r2SCAN+U gives Zn3Mn5O8 (R-3m) a volume of the conventional unit cell (hexagonal axes, 48 atoms) of 504.5 Å³.

SevenNet-0 (machine-learned potential) gives low-cristobalite gallium phosphate a volume of the conventional unit cell of 362.8 Å³ and a number of atoms in the cell of 24.

SevenNet-0 (machine-learned potential) gives Na2AgSbO4 (P-6m2) a volume of the conventional unit cell (8 atoms) of 125.0 Å³ and a volume per atom of 15.63 Å³.

SevenNet-l3i5 (machine-learned potential) predicts that Y3AuAl3Si2 (P-62m) has a volume of the conventional unit cell of 179.1 Å³ and a number of atoms in the cell of 9.